Simulation summary

[r²SCAN+rVV10] orthorhombic C6H7BrO3 (space group #19): m_e*[001] = 1.6 m0, m_e* along b = 2.4 m0, electron mass parallel to the a-axis = 8.0 m0
[DFT-r2SCAN] Y3Fe4Ge4 (space group C2/m): DOS(E_F) = 0.46 per eV per atom
[r²SCAN + spin-orbit coupling] monoclinic O5Pb2Te (space group #15), electrons as charge carriers: Seebeck coefficient α for a doping density of 1e+18/cm³ at 900 K = -625 μV/K, Seebeck coefficient α for a doping density of 1e+19/cm³ at 900 K = -428 μV/K, Seebeck coefficient α for a doping density of 1e+20/cm³ at 900 K = -240 μV/K, Seebeck coefficient α for a doping density of 1e+21/cm³ at 900 K = -104 μV/K
[DFT-HSE06] monoclinic K2Be(SO4)2·2H2O (space group #14): calculated electronic band gap = 7.23 eV
[r²SCAN+U shifted to the HSE06 gap] TlMnGaF6 (space group P312): n(E ⊥ c) at 589 nm = 1.55, index of refraction for c-polarized light (589 nm) = 1.54
[DFT-HSE06] hexagonal La2O3 (space group #164), vacancy-hydrogen pair (V(La)–H(i)) (remark: the host may rearrange around v_La–H_i(+1); the host may rearrange around v_La(0)): association energy for (V(La)–H(i))⁺¹ formed from V(La)⁰ + H(i)⁺¹ (positive if bound) = 1.08 eV
[r²SCAN+rVV10 shifted to the HSE06 gap] orthorhombic Br2ErS2Sm (space group #25) (remark: 4f levels left out): threshold energy for direct absorption of 1 per micrometer = 4.13 eV, calculated absorption edge offset above E_g = 0.45 eV, threshold energy for direct absorption of 10 per micrometer = 4.30 eV, absorption coefficient at 589 nm from direct transitions = 0.00 per μm, theoretical maximum power conversion efficiency of a 0.5 μm thick solar cell from direct absorption = 0.0 %
[DFT-r2SCAN] rhombohedral Mg4N8Ta3Zr (space group #166): reflectance at 450 nm = 21 %, reflectance at 550 nm = 9 %, reflectance at 633 nm = 36 %, reflectance at 650 nm = 46 %
[DFT-PBEsol] BaCu2Ge (space group Pmmn): phonon-limited resistivity along the most conductive direction at room temperature = 20.01 micro-ohm cm, electrical resistivity anisotropy ratio (max/min) = 4.47, phonon-limited electrical resistivity at 77 K from the Ziman formula = 6.67 micro-ohm cm, temperature coefficient of the phonon-limited resistivity at room temperature = 0.347 % per K, electron momentum relaxation time at room temperature (Drude model) = 15.6 fs, DFT-PBEsol intraband plasma frequency = 3.06 eV
[r²SCAN+rVV10] CsLaCdBr6 (space group P-31c): average Bader volume of Cs = 40.5 Å3, average Bader volume of La = 21.9 Å3, average Bader volume of Cd = 17.1 Å3, average Bader volume of Br = 42.7 Å3
[r²SCAN+rVV10] amorphous Hf91Si9 oxynitride with 22% N (remark: a learned potential made the glass; this method failed its lab check; its conductivities tend to be low): 100 K thermal conductivity by the Allen-Feldman (AF) method = 0.386 W/mK, 150 K thermal conductivity by the Allen-Feldman (AF) method = 0.524 W/mK, 200 K thermal conductivity by the Allen-Feldman (AF) method = 0.632 W/mK, 250 K thermal conductivity by the Allen-Feldman (AF) method = 0.712 W/mK, 400 K thermal conductivity by the Allen-Feldman (AF) method = 0.845 W/mK, 500 K thermal conductivity by the Allen-Feldman (AF) method = 0.887 W/mK
[PBE0] trigonal O6PtSrW (space group #149): calculated electronic band gap = 4.19 eV